Computed values

With DFT-r2SCAN, we obtain for Mg2Au4Al3 (Cmce) a free-carrier plasma energy without interband screening of 5.39 eV, a lowest principal unscreened plasma frequency of 4.75 eV, a lowest plasmon excitation energy of 12.61 eV, a Q_LSP (−ε′/ε″) at 633 nm of 0.81, an αs (opaque sample) of 27 % and a visible light transmission (VLT) through a 10 nm film of 28 %.

Calculations on Pd3CuAl4 (R3) with DFT-r2SCAN yield a free-carrier plasma energy without interband screening of 4.83 eV, a lowest principal unscreened plasma frequency of 4.41 eV, a lowest plasmon excitation energy of 17.98 eV, an αs (opaque sample) of 44 %, a visible light transmission (VLT) through a 10 nm film of 26 % and a hyperbolic bandwidth of 0.00 eV.

Calculations on ScCoAl4 (No. 63) with DFT-r2SCAN yield a free-carrier plasma energy without interband screening of 4.26 eV, a lowest principal unscreened plasma frequency of 2.69 eV, a lowest plasmon excitation energy of 16.18 eV, an αs (opaque sample) of 40 %, a visible light transmission (VLT) through a 10 nm film of 18 % and a hyperbolic bandwidth of 0.00 eV.

With DFT-r2SCAN, we obtain for Y3Pt2Al9 (Immm) a free-carrier plasma energy without interband screening of 3.81 eV, a lowest principal unscreened plasma frequency of 2.67 eV, a lowest plasmon excitation energy of 15.18 eV, an αs (opaque sample) of 44 %, a visible light transmission (VLT) through a 10 nm film of 20 % and a hyperbolic bandwidth of 0.00 eV.

With DFT-r2SCAN, we obtain for TbGa3 (Pm-3m) a free-carrier plasma energy without interband screening of 7.10 eV, a lowest plasmon excitation energy of 14.32 eV, a Q_LSP (−ε′/ε″) at 633 nm of 0.36, an αs (opaque sample) of 29 %, a visible light transmission (VLT) through a 10 nm film of 12 % and a mean imaginary dielectric constant ε₂ due to interband transitions at wavelengths of 800 to 2500 nm of 29.

Calculations on Sc3Au4Al2 (No. 12) with DFT-r2SCAN yield a free-carrier plasma energy without interband screening of 4.17 eV, a lowest principal unscreened plasma frequency of 3.17 eV, a lowest plasmon excitation energy of 12.20 eV, a Q_LSP (−ε′/ε″) at 633 nm of 0.18, an αs (opaque sample) of 42 % and a visible light transmission (VLT) through a 10 nm film of 31 %.

Calculations on PtIn4 (No. 139) with DFT-r2SCAN yield a free-carrier plasma energy without interband screening of 6.80 eV, a lowest principal unscreened plasma frequency of 6.75 eV, a lowest plasmon excitation energy of 12.01 eV, a Q_LSP (−ε′/ε″) at 633 nm of 0.49, an αs (opaque sample) of 27 % and a visible light transmission (VLT) through a 10 nm film of 20 %.

With DFT-r2SCAN, we obtain for NiIrGe2 (No. 26) a free-carrier plasma energy without interband screening of 3.53 eV, a lowest principal unscreened plasma frequency of 2.76 eV, a lowest plasmon excitation energy of 19.78 eV, an αs (opaque sample) of 48 %, a visible light transmission (VLT) through a 10 nm film of 24 % and a hyperbolic bandwidth of 0.00 eV.

Calculations on Hf2CrIr (Fm-3m) with DFT-r2SCAN yield a free-carrier plasma energy without interband screening of 4.07 eV, a lowest plasmon excitation energy of 13.84 eV, an αs (opaque sample) of 45 %, a visible light transmission (VLT) through a 10 nm film of 20 % and a mean imaginary dielectric constant ε₂ due to interband transitions at wavelengths of 800 to 2500 nm of 28.

With DFT-r2SCAN, we obtain for Y2Pd2Sn (No. 71) a free-carrier plasma energy without interband screening of 3.17 eV, a lowest principal unscreened plasma frequency of 2.19 eV, a lowest plasmon excitation energy of 12.94 eV, a Q_LSP (−ε′/ε″) at 633 nm of 0.32, an αs (opaque sample) of 46 % and a visible light transmission (VLT) through a 10 nm film of 34 %.

Calculations on IrPtSn2 (No. 164) with DFT-r2SCAN yield a free-carrier plasma energy without interband screening of 7.07 eV, a lowest principal unscreened plasma frequency of 5.57 eV, a lowest plasmon excitation energy of 15.38 eV, a Q_LSP (−ε′/ε″) at 633 nm of 0.56, an αs (opaque sample) of 37 % and a visible light transmission (VLT) through a 10 nm film of 35 %.

Calculations on Pd4Zn2InSn (No. 123) with DFT-r2SCAN yield a free-carrier plasma energy without interband screening of 7.69 eV, a lowest principal unscreened plasma frequency of 7.50 eV, a lowest plasmon excitation energy of 12.18 eV, a Q_LSP (−ε′/ε″) at 633 nm of 2.1, an αs (opaque sample) of 26 % and a visible light transmission (VLT) through a 10 nm film of 63 %.

With DFT-r2SCAN, we obtain for SrCaInN (No. 63) a free-carrier plasma energy without interband screening of 2.54 eV, a lowest principal unscreened plasma frequency of 0.60 eV, a lowest plasmon excitation energy of 5.71 eV, an αs (opaque sample) of 56 %, a visible light transmission (VLT) through a 10 nm film of 38 % and a hyperbolic bandwidth of 1.01 eV.

Calculations on Sr2Pt3 (No. 71) with DFT-r2SCAN yield a free-carrier plasma energy without interband screening of 3.60 eV, a lowest principal unscreened plasma frequency of 2.38 eV, a lowest plasmon excitation energy of 10.91 eV, a Q_LSP (−ε′/ε″) at 633 nm of 0.08, an αs (opaque sample) of 51 % and a visible light transmission (VLT) through a 10 nm film of 43 %.

With DFT-r2SCAN, we obtain for NiPtAu (I4mm) a free-carrier plasma energy without interband screening of 4.29 eV, a lowest principal unscreened plasma frequency of 3.54 eV, a Q_LSP (−ε′/ε″) at 633 nm of 0.58, an αs (opaque sample) of 29 %, a visible light transmission (VLT) through a 10 nm film of 20 % and a hyperbolic bandwidth of 0.00 eV.

Calculations on Ca2Pd6Sb3 (No. 189) with DFT-r2SCAN yield a free-carrier plasma energy without interband screening of 2.98 eV, a lowest principal unscreened plasma frequency of 2.77 eV, a lowest plasmon excitation energy of 11.11 eV, a Q_LSP (−ε′/ε″) at 633 nm of 0.01, an αs (opaque sample) of 44 % and a visible light transmission (VLT) through a 10 nm film of 25 %.

Calculations on FeB-type ZrGe with DFT-r2SCAN yield a free-carrier plasma energy without interband screening of 2.49 eV, a lowest principal unscreened plasma frequency of 2.41 eV, a lowest plasmon excitation energy of 17.72 eV, an αs (opaque sample) of 46 %, a visible light transmission (VLT) through a 10 nm film of 27 % and a hyperbolic bandwidth of 0.00 eV.

With DFT-r2SCAN, we obtain for Sr2Pd6GeBi (No. 12) a free-carrier plasma energy without interband screening of 3.04 eV, a lowest principal unscreened plasma frequency of 2.43 eV, a lowest plasmon excitation energy of 9.35 eV, an αs (opaque sample) of 46 %, a visible light transmission (VLT) through a 10 nm film of 28 % and a hyperbolic bandwidth of 0.00 eV.

Calculations on Sr5In4 (C2/m) with DFT-r2SCAN yield a free-carrier plasma energy without interband screening of 2.24 eV, a lowest principal unscreened plasma frequency of 1.61 eV, a lowest plasmon excitation energy of 10.11 eV, a Q_LSP (−ε′/ε″) at 633 nm of 0.35, an αs (opaque sample) of 47 % and a visible light transmission (VLT) through a 10 nm film of 39 %.

With DFT-r2SCAN, we obtain for PdZr6N4 (Cmcm) a free-carrier plasma energy without interband screening of 3.14 eV, a lowest principal unscreened plasma frequency of 2.34 eV, a lowest plasmon excitation energy of 15.18 eV, a Q_LSP (−ε′/ε″) at 633 nm of 0.34, an αs (opaque sample) of 39 % and a visible light transmission (VLT) through a 10 nm film of 29 %.

Calculations on CaLa4Se5 (No. 87) with r2SCAN+rVV10 yield a free-carrier plasma energy without interband screening of 4.15 eV, a lowest principal unscreened plasma frequency of 3.86 eV, a lowest plasmon excitation energy of 11.28 eV, an αs (opaque sample) of 49 %, a visible light transmission (VLT) through a 10 nm film of 72 % and a hyperbolic bandwidth of 0.00 eV.

With DFT-r2SCAN, we obtain for Y6GaSe5 (No. 12) a free-carrier plasma energy without interband screening of 4.23 eV, a lowest principal unscreened plasma frequency of 4.11 eV, a lowest plasmon excitation energy of 16.42 eV, an αs (opaque sample) of 56 %, a visible light transmission (VLT) through a 10 nm film of 54 % and a hyperbolic bandwidth of 0.00 eV.

With DFT-r2SCAN, we obtain for MgPt2Cu (No. 139) a free-carrier plasma energy without interband screening of 6.71 eV, a lowest principal unscreened plasma frequency of 6.26 eV, a lowest plasmon excitation energy of 17.54 eV, a Q_LSP (−ε′/ε″) at 633 nm of 0.54, an αs (opaque sample) of 33 % and a visible light transmission (VLT) through a 10 nm film of 30 %.

Calculations on Mn2FeNiN (No. 123) with DFT-r2SCAN yield a free-carrier plasma energy without interband screening of 3.47 eV, a lowest principal unscreened plasma frequency of 3.31 eV, a lowest plasmon excitation energy of 13.35 eV, an αs (opaque sample) of 50 %, a visible light transmission (VLT) through a 10 nm film of 26 % and a hyperbolic bandwidth of 0.00 eV.